Within r2SCAN, UAsSe (space group P4/nmm) is found to have an EFG tensor eigenvalue V<sub>zz</sub> for As of -28.2 ×10²¹ V/m², an arsenic electric field gradient (EFG) asymmetry parameter of 0.00, an unsigned quadrupole coupling constant (QCC) of As of 212 MHz, an As NQR frequency ν<sub>NQR</sub> (highest line) of 106 MHz, an EFG tensor eigenvalue V<sub>zz</sub> for Se of -2.82 ×10²¹ V/m² and a selenium electric field gradient (EFG) asymmetry parameter of 0.00.
ZnRh<sub>5</sub>Y<sub>2</sub>B<sub>2</sub> (space group P4/mbm) was studied in r2SCAN, where its EFG tensor eigenvalue V<sub>zz</sub> for B equals 0.31 ×10²¹ V/m², its boron electric field gradient (EFG) asymmetry parameter equals 0.64, its unsigned quadrupole coupling constant (QCC) of B equals 0.305 MHz and its B NQR frequency ν<sub>NQR</sub> (highest line) equals 0.163 MHz.
Within r2SCAN+rVV10, HgCsAsS<sub>3</sub> (space group P2<sub>1</sub>/c) is found to have an EFG tensor eigenvalue V<sub>zz</sub> for Cs of -3.42 ×10²¹ V/m², a cesium electric field gradient (EFG) asymmetry parameter of 0.85, an unsigned quadrupole coupling constant (QCC) of Cs of 0.284 MHz, a Cs NQR frequency ν<sub>NQR</sub> (highest line) of 0.056 MHz, an EFG tensor eigenvalue V<sub>zz</sub> for As of -19.6 ×10²¹ V/m² and an arsenic electric field gradient (EFG) asymmetry parameter of 0.32.
PtRhNiHf (space group Pmmm) was studied in r2SCAN, where its EFG tensor eigenvalue V<sub>zz</sub> for Ni equals -1.30 ×10²¹ V/m² and its nickel electric field gradient (EFG) asymmetry parameter equals 0.44.